Crystal	Space group	expt.	Theory	Bulk elastic modulus [GPa]
Y2Te2S	Ibam	-	r²SCAN+rVV10	60
hexagonal Ca3Ga3Ge2Pd	P-62m	-	r2SCAN	67
tetragonal Cl6KRbSn	I-4	-	HSE06	9
monoclinic CsFeI3	C2/c	-	r²SCAN+U+rVV10	16
orthorhombic Al3PtTi2	Cmmm	-	PET-OMAD-S (machine-learned potential)	134
monoclinic KLiO12Si4V2	C2/m	-	r²SCAN+U	79
monoclinic C4HfNb5	C2/m	-	r2SCAN	234
hexagonal CdS	-	bulk modulus 62.6 GPa (wurtzite)	RPBE	47
Sc4RhCu2Al	R-3m	-	r2SCAN	101
Zn2SnS4	P-42m	-	r2SCAN	50
rhombohedral AuS2V	R-3m	-	r2SCAN	106
rhombohedral Ca2CdMg3NiS7	R-3m	-	r2SCAN	77
rhombohedral ordered ScSe0.5Te0.5	R3m	-	PBEsol	78
Ba13In2	P-1	-	r2SCAN	10
hexagonal MoSb2Ti6	P-62m	-	r2SCAN	122
monoclinic Li3O6SbZn2	C2/m	-	r2SCAN	115